DFT results

formula, space group, case, theory, remark, result
AgMnO4, No. 14, manganese self-interstitial, r²SCAN with HSE06 band edges, -, 0–0 transition energy for electron capture starting from charge state +2 0.88 eV; lattice relaxation energy for electron capture by the +2 charge state 0.09 eV; luminescence band maximum for radiative capture of an electron by the defect with charge +2 0.79 eV; emission FWHM at room temperature for electron capture in charge state +2 0.16 eV
BaGa2Se4, No. 66, holes, r²SCAN+SOC, -, Seebeck coefficient at 600 K and a carrier concentration of 1e+18 cm⁻³ 642 μV K⁻¹; Seebeck coefficient at 600 K and a carrier concentration of 1e+19 cm⁻³ 446 μV K⁻¹; Seebeck coefficient at 600 K and a carrier concentration of 1e+20 cm⁻³ 260 μV K⁻¹; Seebeck coefficient at 600 K and a carrier concentration of 1e+21 cm⁻³ 102 μV K⁻¹
C6H6N4O3Pb, No. 2, holes, HSE06+SOC, -, maximum PF/τ at room temperature 8.7 ×10¹⁰ W/(m K² s); maximum PF/τ at 600 K 9.0 ×10¹⁰ W/(m K² s); maximum PF/τ at 900 K 9.5 ×10¹⁰ W/(m K² s)
Tl2SrCu2F7, No. 139, -, r²SCAN, -, computed band gap of the insulating spin channel 1.61 eV
C8H24N7Ta, C2/m, -, r²SCAN+rVV10 shifted to the HSE06 gap, -, direct absorption edge (α = 1 μm⁻¹) 3.10 eV; computed blueshift of the absorption onset from the bandgap 0.02 eV; direct absorption edge (α = 10 μm⁻¹) 3.95 eV; direct contribution to the absorption coefficient at 589 nm 0.00 per μm; maximum theoretical PV efficiency for a 0.5-micrometer-thick absorber (direct absorption only) 2.3 %
YMo2SbO9, C2/c, "Zr on Y's site, site 4e at 0 0.67 0.25, in the growth that favours it most", r²SCAN with HSE06 band edges, further charges may be stable, E_form (EF at midgap) 0.17 eV
α-Cu3V2O8, -, at 300 K, r²SCAN, -, median free path of the heat carriers 10 nm; median speed of heat-carrying phonons 2.4 km s⁻¹; median lifetime of the phonons responsible for heat conduction 4.1 ps
Sc11ZrCo7B16, No. 191, -, r²SCAN, the magnetic order is undecided, largest site-resolved magnetic moment 1.67 Bohr magnetons; net magnetization 0.28 T; magnitude of the spin polarisation of the Fermi-level density of states 12 %; energy by which FM order is favored over the best competing order 0.0 meV per magnetic atom
Zr5Ru4Rh, No. 123, -, r²SCAN, "metallic, and in good metals electrons carry most of the heat", Pugh's ductility index (B/G) 2.45; longitudinal sound velocity 5.64 km s⁻¹; transverse wave speed cT 2.90 km s⁻¹; vm 3.25 km s⁻¹; Debye characteristic temperature 373 K; minimum lattice thermal conductivity 0.95 W m⁻¹ K⁻¹
Zr0.76Y0.24Ox glass, -, -, r²SCAN+rVV10, a learned potential made the glass, Cahill–Pohl κ_min at room temperature 1.0 W m⁻¹ K⁻¹; Cahill minimum lattice thermal conductivity κ_min at high temperature 1.2 W m⁻¹ K⁻¹; compressional wave velocity 5.87 km s⁻¹; transverse speed of sound 3.07 km s⁻¹
WCrMn, No. 74, -, r²SCAN, -, incompressibility 233 GPa
Hf3TiSn2C2, No. 156, -, r²SCAN, -, imaginary part of the interband dielectric function at 0.5 eV 25; imaginary part of the interband dielectric function at 0.75 eV 31; imaginary part of the interband dielectric function at 1 eV 24; imaginary part of the interband dielectric function at 1.25 eV 17; imaginary part of the interband dielectric function at 1.5 eV 16; imaginary part of the interband dielectric function at 2 eV 16